DFT results

| Formula | Case | Theory | Remark | Spread (1σ) across sites of the vertical defect level above Ev for charge +2 to +3 [eV] | Spread (1σ) across sites of the vertical defect level above Ev for charge +1 to +2 [eV] | Spread (1σ) across sites of the vertical defect level above Ev for charge 0 to -1 [eV] |
|---|---|---|---|---|---|---|
| Sr–Ti–O glass (20 at.% Sr, 20 at.% Ti and 60 at.% O) | silver at an interstitial site | HSE06 | this method missed its lab check; a learned potential made the glass; often inside a band | 0.21 | 0.24 | 0.25 |